## Li2NiRhO4 (#10)
r2SCAN+U results
net spin moment: 0.1 μ_B/atom